At the DFT-r2SCAN level, Ga3W2Ta4C3 in C2/c, No. 15 shows an E_hull of 92 meV per atom, an E_coh per atom of 6.96 eV per atom, a density of states at the Fermi energy of 0.36 per eV per atom, a bare electronic specific heat coefficient γ of 10.3 mJ/(mol K²), a ρ_calc of 13.36 g/cm3 and a formation energy per atom including spin-orbit coupling of -0.361 eV per atom.

At the DFT-r2SCAN level, W2FeMgN4 in P2_1/m, No. 11 shows an E_hull of 49 meV per atom, an E_coh per atom of 5.87 eV per atom, a density of states at the Fermi energy of 0.08 per eV per atom, a bare electronic specific heat coefficient γ of 1.60 mJ/(mol K²), a ρ_calc of 10.58 g/cm3 and a formation energy per atom including spin-orbit coupling of -0.673 eV per atom.

According to DFT-r2SCAN, CuIr3Sr2Ge4 in P-4m2, No. 115 has an E_hull of 96 meV per atom, an E_coh per atom of 4.98 eV per atom, a density of states at the Fermi energy of 0.53 per eV per atom, a bare electronic specific heat coefficient γ of 12.6 mJ/(mol K²), a ρ_calc of 9.74 g/cm3 and a formation energy per atom including spin-orbit coupling of -0.538 eV per atom.

At the DFT-r2SCAN level, Sn4Li5Na2 in R-3m, No. 166 shows an E_hull of 88 meV per atom, an E_coh per atom of 2.38 eV per atom, a density of states at the Fermi energy of 0.20 per eV per atom, a bare electronic specific heat coefficient γ of 5.3 mJ/(mol K²), a ρ_calc of 3.61 g/cm3 and a formation energy per atom including spin-orbit coupling of -0.287 eV per atom.

At the DFT-r2SCAN level, PdNiW in Cmcm, No. 63 shows an E_hull of 52 meV per atom, an E_coh per atom of 5.59 eV per atom, a density of states at the Fermi energy of 0.60 per eV per atom, a bare electronic specific heat coefficient γ of 4.23 mJ/(mol K²), a ρ_calc of 14.35 g/cm3 and a formation energy per atom including spin-orbit coupling of -0.006 eV per atom.

According to DFT-r2SCAN, CuPdCoZr2 in P2_1/m, No. 11 has an E_hull of 105 meV per atom, an E_coh per atom of 5.15 eV per atom, a density of states at the Fermi energy of 0.71 per eV per atom, a bare electronic specific heat coefficient γ of 8.35 mJ/(mol K²) and a ρ_calc of 8.23 g/cm3.

According to DFT-r2SCAN, Ga3CaGe in Cm, No. 8 has an E_hull of 84 meV per atom, an E_coh per atom of 3.23 eV per atom, a density of states at the Fermi energy of 0.23 per eV per atom, a bare electronic specific heat coefficient γ of 2.75 mJ/(mol K²) and a ρ_calc of 5.16 g/cm3.

According to DFT-r2SCAN, MnHfP in Pnma, No. 62 has an E_hull of 0.0 meV per atom, an E_coh per atom of 5.37 eV per atom, a density of states at the Fermi energy of 0.21 per eV per atom, a bare electronic specific heat coefficient γ of 1.50 mJ/(mol K²), a ρ_calc of 10.23 g/cm3 and a formation energy per atom including spin-orbit coupling of -1.045 eV per atom.

At the DFT-r2SCAN level, Cu5PtPd6 in Cmmm, No. 65 shows an E_hull of 22 meV per atom, an E_coh per atom of 4.24 eV per atom, a density of states at the Fermi energy of 0.73 per eV per atom, a bare electronic specific heat coefficient γ of 20.6 mJ/(mol K²), a ρ_calc of 11.71 g/cm3 and a formation energy per atom including spin-orbit coupling of -0.094 eV per atom.

According to DFT-r2SCAN, Ca3Cu4Al2 in C2/m has an E_hull of 0.0 meV per atom, an E_coh per atom of 3.48 eV per atom, a density of states at the Fermi energy of 0.48 per eV per atom, a bare electronic specific heat coefficient γ of 10.17 mJ/(mol K²) and a ρ_calc of 3.91 g/cm3.

According to DFT-r2SCAN, Al4ZnAg3 in Immm, No. 71 has an E_hull of 83 meV per atom, an E_coh per atom of 3.01 eV per atom, a density of states at the Fermi energy of 0.29 per eV per atom, a bare electronic specific heat coefficient γ of 5.36 mJ/(mol K²) and a ρ_calc of 6.01 g/cm3.

According to DFT-r2SCAN, In2Rh5As in Pbam, No. 55 has an E_hull of 71 meV per atom, an E_coh per atom of 4.74 eV per atom, a density of states at the Fermi energy of 0.74 per eV per atom, a bare electronic specific heat coefficient γ of 13.92 mJ/(mol K²) and a ρ_calc of 11.11 g/cm3.

According to DFT-r2SCAN, YScCTe in P63mc has an E_hull of 63 meV per atom, an E_coh per atom of 5.54 eV per atom, a density of states at the Fermi energy of 0.14 per eV per atom, a bare electronic specific heat coefficient γ of 1.36 mJ/(mol K²), a ρ_calc of 5.58 g/cm3 and a formation energy per atom including spin-orbit coupling of -1.030 eV per atom.

According to DFT-r2SCAN, BaRhP2O8 in C2/m, No. 12 has an E_hull of 18 meV per atom, an E_coh per atom of 5.36 eV per atom, a density of states at the Fermi energy of 0.22 per eV per atom, a bare electronic specific heat coefficient γ of 6.4 mJ/(mol K²) and a ρ_calc of 4.40 g/cm3.

At the DFT-r2SCAN level, Mn2Pt9Ag in P4/mmm shows an E_hull of 20 meV per atom, an E_coh per atom of 5.38 eV per atom, a density of states at the Fermi energy of 0.82 per eV per atom, a bare electronic specific heat coefficient γ of 23.2 mJ/(mol K²), a ρ_calc of 17.98 g/cm3 and a formation energy per atom including spin-orbit coupling of -0.321 eV per atom.

According to DFT-r2SCAN, Cu2Rh4Sr3 in C2/m, No. 12 has an E_hull of 32 meV per atom, an E_coh per atom of 4.09 eV per atom, a density of states at the Fermi energy of 0.51 per eV per atom, a bare electronic specific heat coefficient γ of 10.80 mJ/(mol K²) and a ρ_calc of 6.85 g/cm3.